Computed values

compound	space group	system	theory	result
monoclinic CuInSeS	Cc	-	r²SCAN	S_vib at 50 K 21.6 J/(mol K); S_vib at 100 K 56.0 J/(mol K); S_vib at 200 K 109.6 J/(mol K); S_vib at 298 K 145.6 J/(mol K); S_vib at 600 K 212.8 J/(mol K); S_vib at 1000 K 263.6 J/(mol K)
Ta2Cr2C3	R-3m	double counting: fixed, bands: r2scan, kelvin: 600	r²SCAN+DMFT at 600 K with a fixed double counting	DMFT magnetic-ion character of the band-edge states (lesser of the two edge values, 0 if there is no gap or a broad band defines it) 0.00 %; electronic heat capacity coefficient by DMFT 13.3 mJ/(mol K²)
tetragonal Hf₂VW₃	P4/mmm	in the Ta₂VW₃ lattice	PBEsol+DMFT	Sommerfeld coefficient γ 18.378 mJ/(mol K²)
LaAl3Te6	C2/c	-	PET-MAD, harmonic, at constant volume, on a structure that the potential relaxed and DFT didn't	harmonic heat capacity at 298 K by a learned potential 235 J/(mol K)